Calculated properties

hexagonal MnFeGa in #194 by r²SCAN → formation energy -0.1 eV atom⁻¹
tetragonal LaRu2GeSi in #107 by PBEsol+DMFT → largest long-lived d-shell local moment in the paramagnetic state 0.052 μ_B, maximum short-time (τ = 0) d-shell moment 1.450 μ_B, ratio of the quasiparticle effective mass to the band mass 1.083
trigonal BaSi2 in P-3m1, at 0.5 GPa by r2SCAN+D3(BJ) → calculated band gap Eg 0.0 eV; vs measured: BaSi2 (orthorhombic BaSi2 type, Pnma) at ambient pressure: band gap = 1.3 eV (300 K, indirect)
monoclinic MoO2Br2 in #9 by r2SCAN+rVV10 → effective mass of holes in the c direction 0.73 mₑ, hole effective mass perpendicular to the bc plane 1.9 mₑ, b-axis hole mass mh,b 17 mₑ
rhombohedral SrMo2O5 in #166 by r²SCAN → theoretical density 6.23 g/cm^3, decomposition energy (negative if stable) 55 meV atom⁻¹, cohesive energy (E_coh) 5.86 eV atom⁻¹, DOS at EF 0.15 per eV per atom
tetragonal VRh4CuGa2 in #123 by r²SCAN → Bader volume averaged over V sites 9.0 Å³, Bader volume averaged over Rh sites 16.2 Å³, Bader volume averaged over Cu sites 10.6 Å³, Bader volume averaged over Ga sites 11.0 Å³
tetragonal HfTiRh6 in #123 by r²SCAN → phonon-induced electrical resistivity parallel to the basal plane at room temperature 13.94 μΩ cm, ρph(300 K) along c 13.81 μΩ cm, electron-phonon coupling strength λ 0.403, electron mean free path (EMFP) at room temperature 6.827 nm
monoclinic Ca3P14 in #14 by r²SCAN → elastic constant C44 5.6 GPa, elastic constant C55 18.8 GPa, elastic constant C66 12.2 GPa, elastic constant C15 -7.0 GPa, elastic constant C25 5.2 GPa, elastic constant C35 3.0 GPa
delafossite CuRhO2 in #166 by r²SCAN → bulk modulus B 184 GPa
cubic MgLaCu2 in #225 by SevenNet-l3i5 (machine-learned potential) → lowest zone-center optical phonon frequency (negative if imaginary) 48.23 cm^-1
Y4SnBi3 in Pm-3m by r2SCAN+rVV10 (remark: metallic, and in good metals electrons carry most of the heat) → B/G 1.97, longitudinal speed of sound 3.69 km/s, S-wave velocity VS 2.03 km/s, vm 2.26 km/s, Debye temp. 215 K, lower limit of lattice thermal conductivity 0.44 W/m·K
trigonal In4NP2Bi in #156 by PET-MAD-S 1.6 (machine-learned potential) → lowest zone-center optical phonon frequency (negative if imaginary) 20.40 cm^-1
orthorhombic AuAlTe2 in #49, conduction electrons by r2SCAN with spin–orbit coupling → S at carrier concentration 1e+18 cm⁻³ and T = 300 K -355 uV/K, S at carrier concentration 1e+19 cm⁻³ and T = 300 K -171 uV/K, S at carrier concentration 1e+20 cm⁻³ and T = 300 K -52 uV/K
trigonal CaAcPuO6 in #163 by HSE06 → calculated band gap Eg 3.2 eV
Ni8Ge2As in Immm by r²SCAN → density of electronic states at εF 0.50 per eV per atom
orthorhombic Hf4AgAuN2 in #38 by r²SCAN → unscreened plasma energy of the conduction electrons 3.26 eV, lowest bare plasma energy over all polarisations 2.56 eV, lowest plasmon energy ħω_pl 15.23 eV, Q_LSP (−ε′/ε″) at 633 nm 0.01, solar-weighted absorptance of an optically thick sample 45 %, visible light transmittance of a 10 nm film 23 %
cubic K3SF in #221 by SCAN → reciprocal of the direction-averaged inverse hole effective mass 1.087 mₑ
hexagonal BI3 in #176, at 2 GPa by r²SCAN → calculated band gap Eg 2.8 eV
triclinic AlTiO3 in #1 by r2SCAN+U → magnetic moment per atom 0.0 μB/atom
orthorhombic Nb(S2)(P2S6) in #64 by r2SCAN with spin–orbit coupling (remark: The undoped crystal's own electrons and holes change the coefficient by 10 μV/K or more up to 10¹⁸ per cm³ at 900 K, and the second set's often at heavier doping and lower temperature too. Those values hang on the gap, and on giving electrons and holes the same relaxation time. r2SCAN usually makes a gap too narrow. HSE06 gives these bands a gap of 2.25 eV; The holes are so heavy that they may hop rather than move in bands, which the calculation assumes) → thermoelectric power of the undoped crystal parallel to the b axis at 900 K -891 uV/K, thermopower S (undoped, c direction, 900 K) -900 uV/K
V6WMn2 in C2/m by r²SCAN → ε″ (interband, 0.5 eV) 90, ε″ (interband, 0.75 eV) 51, ε″ (interband, 1 eV) 42, ε″ (interband, 1.25 eV) 42, ε″ (interband, 1.5 eV) 34, ε″ (interband, 2 eV) 32
monoclinic Ba4SiGeTe8 in #6 by GAM → reciprocal of the direction-averaged inverse hole effective mass 0.468 mₑ, formation energy referenced to the P21/m phases of Ba2SiTe4 and Ba2GeTe4 0.646 meV atom⁻¹
cubic Ir3In7 in #229 by r²SCAN → Ir 5d orbital occupancy per atom 8.2, Ir 5d-band center vs. EF (occupied states) -2.29 eV, In 5s orbital occupancy per atom 1.1, In 5s-band center vs. EF (occupied states) -5.46 eV, In 5p orbital occupancy per atom 1.9, In 5p-band center vs. EF (occupied states) -3.36 eV
Nb5C2 in C2/c by r²SCAN → Nb 4d projected DOS at the Fermi level (states/eV per Nb atom) 0.66, C 2p projected DOS at the Fermi level (states/eV per C atom) 0.10
monoclinic GaNbO4 in #12, neutral O vacancy defect, O-rich conditions by r²SCAN → formation energy E_f 5.4 eV
monoclinic Ga4Al3In3P4Sb6 in #8, at 6 GPa by HSE06 → calculated Eg (direct) 0.846 eV
rhombohedral Fr4ZnP2 in #166, lattice parameters set to Fr4CdP2 values by PET-MAD-S 1.6 (machine-learned potential) → arithmetic mean of the Voigt and Reuss shear moduli 4.23 GPa, Hill-averaged Young's modulus 11.65 GPa, elastic stiffness constant C11 22.41 GPa, elastic stiffness constant C12 12.40 GPa, elastic stiffness constant C13 10.68 GPa, elastic stiffness constant C33 29.49 GPa
rhombohedral Am6ZrO12 in #148 by r²SCAN → Am 6d projected DOS at the Fermi level (states/eV per Am atom) 0.039, Am 5f projected DOS at the Fermi level (states/eV per Am atom) 1.37, Zr 4d projected DOS at the Fermi level (states/eV per Zr atom) 0.033, O 2p projected DOS at the Fermi level (states/eV per O atom) 0.14
tetragonal Sr2Pd4InAs3 in #115 by r²SCAN → As 4s-band center vs. EF (occupied states) -11.35 eV, As 4p orbital occupancy per atom 3.8, As 4p-band center vs. EF (occupied states) -3.51 eV
orthorhombic Li4MgN3H3 in #44 by r²SCAN → N 2p orbital occupancy per atom 4.8, barycentre of the filled part of the N 2p band referenced to the valence band edge Ev -2.12 eV, H 1s orbital occupancy per atom 0.3, barycentre of the filled part of the H 1s band referenced to the valence band edge Ev -4.83 eV
hexagonal Sc4PbC2S in #187 by r²SCAN → hyperbolic bandwidth 0.40 eV, interband ε2 averaged over 800–2500 nm 5.3
hexagonal BaMgOPo in #186, +1% (0001) biaxial strain by PBEsol → lowest zone-center optical phonon frequency (negative if imaginary) 38.81 cm^-1